We ran DFT-HSE06 on O on F's site in SrSb2F12 in P-1 (site 2i at 0.44 0.79 0.09) and found that its acceptor ionization energy (0/-) is 4.17 eV and its transition level ε(0/-) measured down from the CBM is 3.07 eV. We ran r2SCAN with HSE06 band edges on the Cr_{Cu} defect in tetragonal copper(I) sulfide and found that its transition level ε(+/0) measured from the VBM is 0.96 eV and its donor ionization energy (+/0) is 0.78 eV. We ran r2SCAN with HSE06 band edges on the Ca_{Cu} defect in CaCuN in P42/mmc, #131 (remark: further charges may be stable) and found that its transition level ε(+/0) measured from the VBM is 1.37 eV and its donor ionization energy (+/0) is 0.01 eV. When interstitial H in CoP3 in Im-3 is calculated with r2SCAN with HSE06 band edges (remark: further charges may be stable), the transition level ε(+/-) measured from the VBM is 0.05 eV and the transition level ε(+/-) measured down from the CBM is 0.14 eV. When the F_{O} defect in LiNbO2 (lithium niobite) in R3m, #160 (Wyck. 3a, frac. coords. 0 0 0.42) is calculated with r2SCAN with HSE06 band edges (remark: further charges may be stable), the transition level ε(+/0) measured from the VBM is 1.32 eV, the donor ionization energy (+/0) is 1.13 eV, the acceptor ionization energy (0/-) is 1.50 eV and the transition level ε(0/-) measured down from the CBM is 0.94 eV. When the Mg_{i} defect in cubic diamond (carbon) is calculated with r2SCAN with HSE06 band edges (remark: further charges may be stable), the transition level ε(2+/+) measured from the VBM is 2.27 eV, the transition level ε(2+/+) measured down from the CBM is 3.04 eV, the transition level ε(+/0) measured from the VBM is 3.10 eV and the donor ionization energy (+/0) is 2.20 eV. We ran r2SCAN with HSE06 band edges on the C_{O} defect in ε-silver vanadium oxide (4i site at (0.32, 0, 0.36)) (remark: further charges may be stable) and found that its transition level ε(4+/3+) measured from the VBM is 1.09 eV and its transition level ε(4+/3+) measured down from the CBM is 0.80 eV. When the V_{O} defect in AgGeSbO5 in C2/c, #15 (on the 4e position, fractional coordinates 0, 0.08, 0.25) is calculated with DFT-HSE06, the acceptor ionization energy (0/-) is 2.01 eV and the transition level ε(0/-) measured down from the CBM is 0.09 eV. When the Hg_{Al} defect in defect chalcopyrite HgAl2Se4 (Wyckoff position 2b at (0, 0, 0.5)) is calculated with DFT-HSE06 (remark: further charges may be stable), the transition level ε(3+/+) measured from the VBM is 0.38 eV, the transition level ε(3+/+) measured down from the CBM is 2.03 eV, the transition level ε(+/-) measured from the VBM is 0.65 eV and the transition level ε(+/-) measured down from the CBM is 1.76 eV. We ran DFT-HSE06 on the V_{O} defect in Ba3ZnPtO6 in R-3c, #167 (remark: further charges may be stable) and found that its transition level ε(2+/+) measured from the VBM is 0.45 eV, its transition level ε(2+/+) measured down from the CBM is 3.86 eV, its transition level ε(+/0) measured from the VBM is 1.28 eV and its donor ionization energy (+/0) is 3.03 eV. We ran r2SCAN with HSE06 band edges on Zr on Sr's site in SrZr4(PO4)6 in R-3 and found that its transition level ε(2+/+) measured from the VBM is 3.47 eV, its transition level ε(2+/+) measured down from the CBM is 2.94 eV, its transition level ε(+/0) measured from the VBM is 4.28 eV, its donor ionization energy (+/0) is 2.13 eV, its acceptor ionization energy (0/-) is 5.87 eV and its transition level ε(0/-) measured down from the CBM is 0.54 eV. We ran r2SCAN with HSE06 band edges on the Cu_{i} defect in chalcopyrite copper indium sulfide in I-42d, #122 and found that its transition level ε(+/0) measured from the VBM is 1.18 eV and its donor ionization energy (+/0) is 0.01 eV. When Nb on Th's site in Rb2SrThS4 in P2/m is calculated with DFT-HSE06, the transition level ε(+/0) measured from the VBM is 1.44 eV, the donor ionization energy (+/0) is 1.77 eV, the acceptor ionization energy (0/-) is 2.54 eV and the transition level ε(0/-) measured down from the CBM is 0.67 eV. We ran DFT-HSE06 on the V_{Te} defect in In2Te3 (indium(III) telluride) in I41md, #109 (remark: further charges may be stable) and found that its transition level ε(2+/0) measured from the VBM is 0.37 eV, its transition level ε(2+/0) measured down from the CBM is 1.54 eV, its transition level ε(0/2-) measured from the VBM is 1.42 eV and its transition level ε(0/2-) measured down from the CBM is 0.50 eV. We ran DD-RSH-CAM on the H_{i} defect in normal spinel magnesium orthotitanate in Fd-3m, #227 and found that its transition level ε(+/0) measured from the VBM is 5.18 eV, its donor ionization energy (+/0) is 3.13 eV, its acceptor ionization energy (0/-) is 5.94 eV and its transition level ε(0/-) measured down from the CBM is 2.36 eV. When the V_{B} defect in SrB2S4 in P21/c, #14 (on the 4e position, fractional coordinates 0.47, 0.58, 0.57) is calculated with r2SCAN with HSE06 band edges (remark: further charges may be stable), the transition level ε(+/-) measured from the VBM is 1.19 eV, the transition level ε(+/-) measured down from the CBM is 2.64 eV, the transition level ε(2-/3-) measured from the VBM is 2.37 eV and the transition level ε(2-/3-) measured down from the CBM is 1.46 eV.